Calculated properties

r2SCAN+rVV10 gives RbAgCdCl4 in No. 11 a volume of the unit cell of 385.3 Å³, a number of formula units Z of 2 and a volume per atom of 27.52 Å³.
Stillinger-Weber (force field) gives CdZn2SeTe2 in No. 44 a cell volume (Z = 2) of 337.6 Å³ and a volume per atom of 28.13 Å³.
DFT-r2SCAN gives Ga2Ge2AsTe in P-3m1 a volume of the unit cell (Z = 2) of 309.7 Å³ and a volume per atom of 25.81 Å³.
r2SCAN+rVV10 predicts that Tl2ZnBr4 in No. 134 has a unit cell volume (Z = 2) of 428.4 Å³.
DFT-PBE gives rocksalt HfN in No. 225 a cell volume V (8 atoms) of 93.72 Å³.
DFT (LDA) predicts that BP in Fmm2 has a volume of the unit cell of 127.8 Å³ and a number of formula units Z of 4.
r2SCAN+rVV10 predicts that ordered W0.5Mo0.5TeS in No. 31 has a volume of the conventional unit cell (12 atoms) of 270.7 Å³.
r2SCAN+rVV10 predicts that Rb2BeC17 in No. 189 has a volume of the unit cell of 1666 Å³ and a number of formula units Z of 6.
PET-MAD-S 1.6 (machine-learned potential) gives ZnC4H4Se2S2 in No. 5 a cell volume V of 465.4 Å³ and a number of formula units Z of 2.
PET-OMat-S (machine-learned potential) predicts that Sc2ZrN3 in No. 164 has a unit cell volume of 70.30 Å³ and a number of formula units Z of 1.
LAK predicts that B1 YBi has a cell volume V of 264.1 Å³ and a number of formula units Z of 4.
DFT-r2SCAN gives Sc2Mo4Ga3C3 in No. 15 a cell volume (48 atoms) of 673.4 Å³.
PET-OMAD-S+D3(BJ) (machine-learned potential) gives ZrCl4 in P2/c a unit-cell volume (Z = 2) of 256.1 Å³.
DFT-r2SCAN predicts that Ba5SrO2S4 in No. 12 has a unit-cell volume of 667.9 Å³, a number of formula units Z of 2 and a volume per atom of 27.83 Å³.
EAM (force field) predicts that Mo4Al in No. 87 has a volume of the unit cell (Z = 2) of 159.9 Å³.
DFT-HSE06 gives GaNb4S8 in F-43m a cell volume (Z = 4) of 997.4 Å³.
r2SCAN+U gives PuZrF7 in P21 a unit-cell volume of 304.4 Å³ and a number of atoms in the cell of 18.
DFT-r2SCAN gives Li2Zn2SiTe5 in No. 5 a cell volume V of 583.4 Å³, a number of formula units Z of 2 and a volume per atom of 29.17 Å³.
DFT-r2SCAN gives BaO2 in No. 225 a unit-cell volume of 235.3 Å³ and a number of atoms in the cell of 12.
BEEF-vdW predicts that VCl3 in No. 148 has a cell volume V (hexagonal axes, 24 atoms) of 619.0 Å³.
DFT-r2SCAN gives cubic SrF2 a volume of the conventional unit cell of 194.8 Å³, a number of formula units Z of 4 and a volume per atom of 16.23 Å³.
r2SCAN+rVV10 predicts that C44H32 in No. 2 has a cell volume of 705.3 Å³ and a number of atoms in the cell of 76.
r2SCAN+D3(BJ) predicts that ZrSSe in No. 164 has a unit cell volume (Z = 2) of 144.5 Å³.
DFT-PBEsol predicts that RbNa2Au3Sb2 in No. 166 has a unit-cell volume (hexagonal axes) of 630.7 Å³ and a number of atoms in the cell of 24.